trigonal Zn<sub>6</sub>S<sub>5</sub>Se (space group No. 156) / OFR2 / formation enthalpy -0.87 eV atom⁻¹
CdAl2SeS3 (space group P1) / r2SCAN / formation enthalpy -1.11 eV atom⁻¹